Calculated properties

[r2SCAN] CuMg3La (space group P2_1/m, no. 11): states at the Fermi level = 0.52 per eV per atom
[r2SCAN] Ga2RuSc (space group Fm-3m, no. 225): colour CIELAB (L*) = 75, colour CIELAB (a*) = -3, colour CIELAB (b*) = 2, colour CIELAB (C*) = 4
[r²SCAN shifted to the HSE06 gap] Lu2CaO4 (space group Pnma, no. 62): refractive index at long wavelengths = 1.94, electronic permittivity = 3.77, refractive index at 589 nm = 1.97, birefringence at long wavelengths = 0.040, birefringence at 589 nm = 0.042, Abbe number = 47
[r2SCAN] Sr2HfRuO6 (space group Fm-3m): electrons per atom (filled shells, Hf 5d) = 1.9, band centre from the Fermi level (filled shells, Hf 5d) = -5.27 eV, electrons per atom (filled shells, Ru 4d) = 5.9, band centre from the Fermi level (filled shells, Ru 4d) = -4.29 eV, electrons per atom (filled shells, O 2p) = 5.1, band centre from the Fermi level (filled shells, O 2p) = -4.45 eV
[r2SCAN] Ba3Mg2Ag7 (space group R-3m): interband ε2 (0.5 eV) = 77, interband ε2 (0.75 eV) = 62, interband ε2 (1 eV) = 45, interband ε2 (1.25 eV) = 35, interband ε2 (1.5 eV) = 24, interband ε2 (2 eV) = 12
[r²SCAN with spin–orbit coupling] TeO2 (space group C2/c, no. 15), p-type carriers: Seebeck coefficient at 900 K (doping 1e+18 per cm³) = 688 μV/K, Seebeck coefficient at 900 K (doping 1e+19 per cm³) = 490 μV/K, Seebeck coefficient at 900 K (doping 1e+20 per cm³) = 296 μV/K, Seebeck coefficient at 900 K (doping 1e+21 per cm³) = 131 μV/K
[r2SCAN] Ga4Ag8La (space group I4/mmm, no. 139): width of hyperbolic range = 0.00 eV, mean interband ε2 from 800 to 2500 nm = 48
[r²SCAN+U] PuRb3O4 (space group P2/c, no. 13): other spins edge below the valence band top = 0.88 eV, other spins edge above the conduction band bottom = 0.88 eV
[r2SCAN] In3SbTe2 (space group Immm, no. 71), pressurized to 0.5 GPa (remark: without LO-TO splitting): highest zone-center phonon frequency = 129 cm⁻¹